Simulation summary

Calculations on K2Sm2IrO7 (R-3c) with DFT-r2SCAN (remark: 4f levels left out) yield an E_hull of 0.0 meV/atom, a ρ_calc of 6.56 g/cc, a net magnetic moment excluding 4f moments of 0.00 μB per formula unit and a formation energy with SOC of -2.313 eV atom⁻¹.
With DFT-PBEsol, we obtain for PbMnCdF6 (P312) (on the lattice of PbMnZnF6) a reciprocal of the direction-averaged inverse hole effective mass of 2.838 m0, a largest atomic spin magnetic moment of 4.508 μB, a magnetocrystalline anisotropy energy (positive for an easy axis) of -0.019 meV/atom, a MAE density (easy axis if positive) of -0.207 MJ/m³ and a M_orb for the most magnetic atomic species of 0.001 μB.
With DFT-r2SCAN, we obtain for BaTi2F10 (#15) a mean force-constant self-term for Ba of 87 N/m, a mean force-constant self-term for Ti of 474 N/m and a mean force-constant self-term for F of 141 N/m.
With HSE06 with spin–orbit coupling, we obtain for holes in Ba2Mg2As3 (C2/m) a thermopower S with 1e+18 carriers/cm³ at 300 K of 509 uV/K, a thermopower S with 1e+19 carriers/cm³ at 300 K of 313 uV/K, a thermopower S with 1e+20 carriers/cm³ at 300 K of 130 uV/K and a thermopower S with 1e+21 carriers/cm³ at 300 K of 0 uV/K.
With DFT-r2SCAN, we obtain for Rb3SrPb2F9 (#164) an E_hull of 73 meV/atom, an E_coh of 4.14 eV atom⁻¹, a ρ_calc of 4.70 g/cc and a formation energy with SOC of -2.916 eV atom⁻¹.
With r2SCAN+rVV10, we obtain for Y3Se4 (I4/mmm) a small-sphere absorption in water over the 400–700 nm range of 6.0 μm²/μm³ and a small-sphere absorption in water over the 700–1350 nm range of 19 μm²/μm³.
With r2SCAN+rVV10, we obtain for Ba3UVS6 (#167) (evaluated at temperature T = 300 K) a κ_ph of 1.9 W/(m·K), an isotopically pure lattice thermal conductivity of 1.9 W/(m·K), a lattice thermal conductivity at a crystallite size of 100 nm of 1.3 W/(m·K), a lattice thermal diffusivity (D_lat) of 1.3 mm²/s, an isochoric heat capacity per unit volume of 1.51 MJ/(m³ K) and a heat-capacity-weighted anharmonic linewidth-to-frequency ratio in percent of 2.2.
With DFT-r2SCAN, we obtain for Ba2CuF6 (#64) an E_hull of 0.0 meV/atom, an E_coh of 4.91 eV atom⁻¹ and a ρ_calc of 5.51 g/cc.
Calculations on Ta2Ru(001) surface (#139) (thickness t = 14.5 Å) with DFT-r2SCAN yield a nearest-neighbor distance averaged over all atoms of 2.712 Å, a distance between the top and bottom atomic planes of the slab of 12.70 Å and a shortest interatomic distance of 2.661 Å.
Calculations on vanadium pentoxide (#85) with DFT-r2SCAN yield a ρ_calc of 3.41 g/cc, a signed distance to the hull of all other phases (positive above) of -67 meV/atom and an E_coh of 5.84 eV atom⁻¹. When V2O5 (Pmmn) is measured, the density is 3.357 g/cm³. When V2O5 (orthorhombic, Pmmn) is measured, the cohesive energy is 3802 kJ/mol (atomization energy at 0 K).
Calculations on SrMgZnSn2 (#129) with DFT-r2SCAN yield a ⟨q_Bader⟩(Sr) of 1.41 e, a ⟨q_Bader⟩(Mg) of 1.47 e, a ⟨q_Bader⟩(Zn) of -0.16 e and a ⟨q_Bader⟩(Sn) of -1.36 e.
Calculations on barium metaniobate (#51) with DFT-r2SCAN yield a V_zz at the Ba nucleus of 5.98 ×10²¹ V/m², an electric field gradient asymmetry η at the barium nucleus of 0.73, an unsigned quadrupole coupling constant (QCC) of Ba of 34.1 MHz, a highest Ba NQR frequency of 18.5 MHz, a V_zz at the Nb nucleus of 7.86 ×10²¹ V/m² and an electric field gradient asymmetry η at the niobium nucleus of 0.16.
With r2SCAN+rVV10, we obtain for Nb2Br7Cl (Cm) (remark: doubtful) a reciprocal of the direction-averaged inverse hole effective mass of 4.443 m0.
With PET-MAD, Reuss's bound at 300 K, on a structure that the potential relaxed and DFT didn't, we obtain for ferroselite (iron diselenide) a compression modulus of 114 GPa. Experimentally, it has a bulk modulus of 114.1 GPa (marcasite type (ferroselite), single crystal, 298 K, third-order Birch-Murnaghan fit, pressure derivative fixed at 4.6, X-ray diffraction under pressure).
With DFT-r2SCAN, we obtain for Li2CuSb (#63) a ρ_calc of 4.78 g/cc, a signed distance to the hull of all other phases (positive above) of 49 meV/atom, an E_coh of 2.86 eV atom⁻¹ and a DOS at E_F of 0.10 per eV per atom.
With DFT-r2SCAN, we obtain for BaMn2C2 (I4/mmm) a compression modulus of 88 GPa.
Calculations on La2MnScS6 (#14) with DFT-HSE06 yield a calculated minimum direct band gap of 0.81 eV.
With r2SCAN+D3(BJ)-ATM+SOC, we obtain for In2Al2GaP4As (#44) an average volume per atom of 22.6 Å³/atom.
With DFT-r2SCAN, we obtain for MgNi2IrB (#123) a shortest Ni–B distance of 1.93 Å, a shortest Ir–B distance of 2.01 Å and a shortest Mg–Ir distance of 2.73 Å.
With DFT-HSE06, we obtain for interstitial Cl (Cl_i) in a-Nb28.57O71.43 (⟨…⟩ over sites) (remark: this method missed its lab check; a learned potential made the glass; often inside a band) a vertical trap level above the valence band edge for q = 0 → +1 of -0.05 eV and a vertical CTL (0 → +1) depth from the CBM of 4.38 eV.
Calculations on Ti3Ni2Rh (#10) with DFT-r2SCAN yield a shortest Ti–Ni distance of 2.53 Å and a shortest Ti–Rh distance of 2.65 Å.
With r2SCAN+rVV10, we obtain for R-3m Sb(01-15) on C2/c PrNbO4(22-1) a shortest interatomic distance across the interface of 2.38 Å and an interface dipole potential of -0.17 eV.
With DFT-PBEsol, we obtain for Pt4SiGe3 (#160) (at the lattice parameters of Sn4SiGe3) (remark: doubtful: a control may not isolate what it is meant to, or may not be quite as described) a D(E) averaged from about 0.2 eV below to about 0.2 eV above E_F of 0.303 states/eV per atom.
Calculations on electron carriers in 2H-LiNbS2 with HSE06 with spin–orbit coupling yield a thermopower S with 1e+18 carriers/cm³ at 300 K of -571 uV/K, a thermopower S with 1e+19 carriers/cm³ at 300 K of -374 uV/K, a thermopower S with 1e+20 carriers/cm³ at 300 K of -188 uV/K and a thermopower S with 1e+21 carriers/cm³ at 300 K of -64 uV/K.
With DFT-r2SCAN, we obtain for SnGe (#166) (+1% (0001) biaxial strain) a (0001) out-of-plane strain of -0.512 %.
With DFT-PBEsol, we obtain for zirconium monosulfide (#129) (-1.5% (110) biaxial strain) a D(E) averaged from about 0.2 eV below to about 0.2 eV above E_F of 0.633 states/eV per atom, a ⟨v_F⟩ of 5.219 10⁵ m/s, an E_strain of 8.925 meV/atom and an avg. in-plane stress (+ = tension) of -5.732 GPa.
With DFT-r2SCAN, we obtain for Pd5Pt2Cu (#139) an average Bader volume per Pd atom of 14.6 Å³, an average Bader volume per Pt atom of 16.2 Å³ and an average Bader volume per Cu atom of 11.1 Å³.
Calculations on Pt migration by the interstitial mechanism in ZnO (wurtzite, charge +1, unpaired electrons: 1) with RPA+ on HSE06's orbitals (remark: this method missed its lab check) yield an energy barrier for diffusion within the (0 0 1) plane of 0.58 eV.
With r2SCAN with HSE06 band edges, we obtain for Al on the Sn site (Al_Sn) in SrSnV2O8 (#15) a ZPL (e⁻ capture at q = 0) of 3.56 eV, a reorganisation energy λ for electron capture by a centre of charge 0 of 0.88 eV, an average vibrational quantum for electron capture by a centre of charge 0 of 79 meV, a S (Huang–Rhys, lower bound) for e⁻ capture at q = 0 of 11.1, a classical barrier height E_b for radiationless electron capture at defect charge 0 of 2.05 eV and a peak emission energy E_em for electron capture at charge 0 (if radiative) of 2.68 eV.
With r2SCAN+rVV10, we obtain for CsSr2Cl5 (Immm) (remark: without LO-TO splitting) a highest optical phonon frequency at Γ of 245 cm-1.
Calculations on Na4B2O5 (#15) with DFT-r2SCAN yield an elastic modulus c46 of -0.4 GPa.
Calculations on TlAsO3 (#148) with DFT-HSE06 yield a calculated band gap of 3.05 eV.